At the r2SCAN level, monoclinic Er2Mo2C3 (No. 12) shows a (ρλ)_max (worst transport axis) of 44.9 ×10⁻¹⁶ Ω m².